First-principles data

GGA-PBEsol gives tetragonal TlFe₆Ge [P4/mmm, #123] an elastic constant C13 of 173.7 GPa, an elastic constant C33 of 214.9 GPa, an elastic constant C44 of 115.3 GPa, a largest spin moment on one atom of 2.459 μB, a Poisson's ratio (Hill average) of 0.341 and a longitudinal speed of sound in a polycrystal of 5.218 km/s.
GGA-PBEsol gives V2GaC [R-3m] an elastic constant C13 of 110.8 GPa, an elastic constant C33 of 319.7 GPa, an elastic constant C44 of 72.15 GPa, a Drude plasma energy (mean over directions) of 4.052 eV, a Drude plasma energy (in the basal plane) of 4.010 eV and a Drude plasma energy (along c) of 4.135 eV.
GGA-PBEsol gives tetragonal Pd₄Zr₃Sb₄ [I4̄2m, #121] an elastic constant C13 of 89.10 GPa, an elastic constant C33 of 164.0 GPa, an elastic constant C44 of 50.92 GPa, a Poisson's ratio (Hill average) of 0.323, a longitudinal speed of sound in a polycrystal of 4.695 km/s and a transverse speed of sound in a polycrystal of 2.402 km/s.
GGA-PBEsol predicts that tetragonal Zn₂CdMgSe₄ [I4̄2m, #121] has an elastic constant C13 of 48.76 GPa, an elastic constant C33 of 77.18 GPa, an elastic constant C44 of 27.67 GPa, a Poisson's ratio (Hill average) of 0.340, a longitudinal speed of sound in a polycrystal of 4.137 km/s and a transverse speed of sound in a polycrystal of 2.037 km/s.